Simulation summary

Task: estimate the GGA-PBEsol result for trigonal InAuS<sub>2</sub> (space group P3m1, No. 156).
Answer: volume of the unit cell 96.64 Å³, number of atoms in the cell 4 and volume per atom 24.16 Å³

Q: What does r²SCAN give for tetragonal Ti<sub>4</sub>GaGe<sub>3</sub>Te<sub>4</sub> (space group P-42m, No. 111)?
A: The unit cell volume (Z = 1) is 234.2 Å³.

Q: What does GGA-PBEsol give for hexagonal Na<sub>2</sub>S (space group P6<sub>3</sub>/mmc, No. 194)?
A: The volume of the unit cell is 120.0 Å³ and the number of formula units Z is 2.

Q: What does r²SCAN give for monoclinic ZrThN<sub>2</sub>Te (space group P2<sub>1</sub>/m, No. 11)?
A: The unit cell volume is 211.5 Å³ and the number of formula units Z is 2.

Task: estimate the SevenNet-0 (machine-learned potential) result for cubic Cs<sub>3</sub>SO<sub>4</sub>F (space group P-43m, No. 215).
Answer: volume of the conventional unit cell 214.6 Å³ and number of formula units Z 1

Task: estimate the LDA result for tetragonal ordered Sr<sub>0.5</sub>Ca<sub>0.5</sub>O (space group P4/mmm, No. 123).
Answer: unit cell volume 59.48 Å³ and number of atoms in the cell 4

Task: estimate the r2SCAN+rVV10 result for rhombohedral HgGeI<sub>2</sub> (space group R3m, No. 160).
Answer: cell volume (hexagonal axes) 429.4 Å³ and number of formula units Z 3

Q: What does PET-OMat-S (machine-learned potential) give for orthorhombic Al<sub>8</sub>P<sub>5</sub>As<sub>3</sub> (space group Amm2, No. 38)?
A: The cell volume is 698.5 Å³ and the number of formula units Z is 2.

Q: What does r²SCAN give for tetragonal Cu<sub>5</sub>Rh (space group P4/mmm, No. 123)?
A: The unit cell volume (Z = 1) is 71.48 Å³ and the volume per atom is 11.91 Å³.

Task: estimate the MACE-MPA-0 (machine-learned potential) result for hexagonal FeZrSb (space group P6<sub>3</sub>mc, No. 186).
Answer: volume of the unit cell (Z = 2) 110.2 Å³ and volume per atom 18.36 Å³

Q: What does r²SCAN give for orthorhombic Al<sub>2</sub>Ca<sub>5</sub>Sb<sub>6</sub> (space group Pbam, No. 55)?
A: The unit cell volume (26 atoms) is 762.6 Å³.

Task: estimate the r2SCANh result for tetragonal GaNaS<sub>2</sub> (space group I-42d, No. 122).
Answer: cell volume (16 atoms) 363.7 Å³

Q: What does TM give for trigonal Cs<sub>3</sub>ClBr<sub>2</sub> (space group P-3m1, No. 164)?
A: The volume of the conventional unit cell (Z = 1) is 271.9 Å³ and the volume per atom is 45.31 Å³.

Q: What does r2SCAN+rVV10 give for hexagonal Mo<sub>3</sub>TlS<sub>3</sub> (space group P6<sub>3</sub>/m, No. 176)?
A: The volume of the conventional unit cell is 287.4 Å³, the number of formula units Z is 2 and the volume per atom is 20.53 Å³.

Q: What does r2SCAN+rVV10 give for SrOsO5 (space group Pbcm)?
A: The unit cell volume (28 atoms) is 401.5 Å³ and the volume per atom is 14.34 Å³.

Q: What does r²SCAN give for tetragonal Hf<sub>2</sub>ScSb (space group I-4, No. 82)?
A: The unit cell volume (Z = 8) is 725.8 Å³.